Computed values

Crystal, Space group, Functional, Result
tetragonal Be3P2, "I41/acd, No. 142", r²SCAN, total spin moment 0.00 μB/formula unit
monoclinic TaLaCa2O6, "P21, No. 4", r²SCAN, total spin moment per formula unit 0.00 μB